Calculated properties

Calculations on GaMoO3 [C2/m] with r2SCAN+U yield a cell volume (Z = 4) of 240.0 Å³.
With PW91, we obtain for Co3Mn [Pm-3m] (remark: doubtful) a unit cell volume of 41.47 Å³, a number of formula units Z of 1 and a volume per atom of 10.37 Å³.